DFT results

Magnesium on the terbium site (MgTb) in orthorhombic CsTbZnSe$_{3}$ (space group Cmcm, No. 63) (growth conditions most conducive to defect formation) was studied in r2SCAN+rVV10 with HSE06 band edges (remark: further charges may be stable), where its E$_{form}$ at the VBM (q = +1) equals 0.58 eV, its E$_{form}$ at the VBM (q = 0) equals 0.57 eV and its E$_{form}$ at the VBM (q = -1) equals 1.27 eV. Within DFT-HSE06, monoclinic LiYbW$_{2}$O$_{8}$ (space group P2/c, No. 13) is found to have a magnetic moment of 0.1 μB/atom. tetragonal RhIr (space group I4$_{1}$/amd, No. 141) was studied in DFT-r2SCAN, where its 4d orbital population per Rh atom (occupied states) equals 8.1, its mean energy of the filled rhodium 4d states measured from the Fermi level equals -3.32 eV, its 5d orbital population per Ir atom (occupied states) equals 7.8 and its mean energy of the filled iridium 5d states measured from the Fermi level equals -3.75 eV. hexagonal TaRuGa (space group P$\bar{6}$2m, No. 189) was studied in DFT-r2SCAN, where its shear modulus μ equals 85.7 GPa, its Young modulus equals 228 GPa, its Poisson coefficient equals 0.33, its crystal density equals 12.7 g cm⁻³, its bulk modulus under hydrostatic loading equals 221 GPa and its universal anisotropy index A^U equals 0.08. Within DFT-HSE06, tetragonal Hf$_{4}$FeIr$_{3}$ (space group I4/mmm, No. 139) is found to have an electronic DOS in a window of about ±0.2 eV centered on the Fermi energy of 0.354 states/eV per atom, a spin polarization around the Fermi energy of 5.39 % and a highest spin magnetic moment among all atomic sites of 2.453 Bohr magnetons. Within r2SCAN+rVV10 with HSE06 band edges, Fm-3m GdSb(100) on I4/mmm OsAl2(001) (remark: this method failed a lab check: a barrier's change between two metals on one substrate; 4f levels left out) is found to have an n-type Schottky barrier height of 0.32 eV and a p-type Schottky barrier height of 0.72 eV. Within DFT-HSE06, EuF₁₂Sb₂ (space group C2) is found to have a computed energy band gap of 1.4 eV. Within DFT-r2SCAN, tetragonal BaMn$_{4}$FeGaAs$_{2}$ (space group P4/mmm, No. 123) is found to have an E$_{form}$ of -0.5 eV atom⁻¹.